Computed values

Within r2SCAN+rVV10, Rb3Te8Y3Zr (space group R-3m, #166) is found to have an electric field gradient (EFG) V_zz at zirconium nuclei of -0.73 ×10²¹ V/m², a Zr quadrupolar asymmetry parameter η_Q of 0.00, a magnitude of the Zr quadrupole coupling constant of 3.09 MHz and a highest pure quadrupole resonance frequency of zirconium of 0.926 MHz.
Hf9Mo4S (space group P63/mmc) was studied in r²SCAN, where its hafnium 5d density of states at the Fermi energy per eV per hafnium atom equals 0.71, its molybdenum 4d density of states at the Fermi energy per eV per molybdenum atom equals 0.54 and its sulfur 3p density of states at the Fermi energy per eV per sulfur atom equals 0.034.
Fe12O13 (space group P1, #1) was studied in r2SCAN+U, where its energy above the hull (EAH) equals 31 meV/atom and its mass density equals 5.60 g/cm3.
Within r²SCAN, AuHfRh (space group I4mm, #107) is found to have a formation energy of -0.74 eV atom⁻¹.
F6LiSrTl (space group P312, #149) was studied in r²SCAN, where its average Bader charge of Li equals 0.92 e, its average Bader charge of Tl equals 1.93 e, its average Bader charge of Sr equals 1.75 e and its average Bader charge of F equals -0.77 e.
Within r2SCAN+rVV10, BiCuP2Se6 (space group R-3, #148) is found to have a bulk elastic modulus of 28 GPa.
Within SevenNet-l3i5 (machine-learned potential), Ca8Li6AlCd (space group Cmmm) (remark: without LO-TO splitting) is found to have an ω_max(Γ) of 235 1/cm.
Within r²SCAN, CuLaSi (space group P-6m2, #187) is found to have a calculated band gap of 0.00 eV.
CeCuS3Tl (space group Cmcm, #63) was studied in HSE, where its calculated E_g^dir equals 1.64 eV, its calculated E_g (with SOC) equals 1.39 eV and its calculated smallest direct gap including spin–orbit coupling (SOC) equals 1.53 eV.
Within r²SCAN, CoZn3Zr2 (space group R-3m, #166) is found to have a small-sphere absorption in water over the 400–700 nm range of 17 μm²/μm³ and a small-sphere absorption in water over the 700–1350 nm range of 4.5 μm²/μm³.
Cl2F12KRb (space group R-3, #148) was studied in PET-MAD-S 1.6 (machine-learned potential), where its G_Hill equals 10.48 GPa, its Hill-averaged Young's modulus equals 26.76 GPa, its single-crystal elastic constant C11 equals 37.87 GPa, its single-crystal elastic constant C12 equals 12.12 GPa, its single-crystal elastic constant C13 equals 8.28 GPa and its single-crystal elastic constant C33 equals 46.84 GPa.
Holes in Mg2N2Zn (space group I4/mmm, #139) was studied in HSE06+SOC, where its (S²σ/τ)_max at room temperature equals 37 ×10¹⁰ W/(m K² s), its (S²σ/τ)_max at T = 600 K equals 88 ×10¹⁰ W/(m K² s) and its (S²σ/τ)_max at T = 900 K equals 130 ×10¹⁰ W/(m K² s).
CsLiZnTe2 (space group I-4m2) was studied in HSE, where its calculated band gap equals 2.40 eV.
HfNi2Y (space group P4/mmm, #123) was studied in r²SCAN, where its electric field gradient (EFG) V_zz at yttrium nuclei equals -8.61 ×10²¹ V/m², its Y quadrupolar asymmetry parameter η_Q equals 0.00, its electric field gradient (EFG) V_zz at hafnium nuclei equals 13.6 ×10²¹ V/m², its Hf quadrupolar asymmetry parameter η_Q equals 0.00, its magnitude of the Hf quadrupole coupling constant equals 1106 MHz and its highest pure quadrupole resonance frequency of hafnium equals 237 MHz.
AgAlF5 (space group Immm) was studied in r²SCAN, where its mean Bader basin volume V_Bader of Ag equals 15.0 Å^3, its mean Bader basin volume V_Bader of Al equals 3.0 Å^3 and its mean Bader basin volume V_Bader of F equals 14.4 Å^3.
AcRh3Sn2 (space group P6/mmm) was studied in r²SCAN, where its average Bader charge of Ac equals 1.74 e, its average Bader charge of Rh equals -0.81 e and its average Bader charge of Sn equals 0.34 e.